Simulation summary

| compound | space group | theory | result |
|---|---|---|---|
| Ag2RuTaO6 | C2/c, No. 15 | r2SCAN | mass density 7.33 g/cm^3; signed distance to the hull of all other phases (positive above) 33 meV atom⁻¹; cohesive energy 5.19 eV/atom |
| Cs3AgTeSe | R3c | r2SCAN | total magnetic moment per atom 0.00 μ_B/atom |